MgCd3Zn2S6 in P3m1 by PET-OMAD-S+D3(BJ) (machine-learned potential) → cell volume (Z = 1) 262.0 Å³